{"formula": "KDy(SO4)2·H2O", "sg": "P21/c", "xc": "DFT (r2SCAN)", "bulk modulus under hydrostatic loading [GPa]": 37.2}
{"formula": "Sr3Mo2N6", "sg": "Imm2", "xc": "DFT (r2SCAN)", "bulk modulus under hydrostatic loading [GPa]": 37.1}
{"formula": "Zr4Cu3Au", "sg": "Pmm2", "xc": "DFT (r2SCAN)", "bulk modulus under hydrostatic loading [GPa]": 126}
{"formula": "Ba4Ta2O9", "sg": "P63/m", "xc": "DFT (r2SCAN)", "bulk modulus under hydrostatic loading [GPa]": 81.2}
{"formula": "NbV6Mo2", "sg": "C2/m", "xc": "DFT (r2SCAN)", "bulk modulus under hydrostatic loading [GPa]": 188}
{"formula": "YCuSnTe3", "sg": "Pnma", "xc": "r2SCAN+rVV10", "bulk modulus under hydrostatic loading [GPa]": 40.6}
{"formula": "AgPdV2S4", "sg": "P-3m1", "xc": "DFT (r2SCAN)", "bulk modulus under hydrostatic loading [GPa]": 65.4}
{"formula": "CdZnSn2Sb4", "sg": "I-4", "xc": "r2SCAN+rVV10", "bulk modulus under hydrostatic loading [GPa]": 47.2}
{"formula": "MgCo3FeO8", "sg": "C2/m", "xc": "r2SCAN+U", "bulk modulus under hydrostatic loading [GPa]": 104}
{"formula": "queitite (Pb4Zn2Si3O11(SO4))", "xc": "DFT (r2SCAN)", "bulk modulus under hydrostatic loading [GPa]": 53.8}
{"formula": "LuBi(BO3)2", "sg": "R-3", "xc": "DFT (r2SCAN)", "bulk modulus under hydrostatic loading [GPa]": 138}
{"formula": "2H-VTe2", "xc": "r2SCAN+rVV10", "bulk modulus under hydrostatic loading [GPa]": 31.0}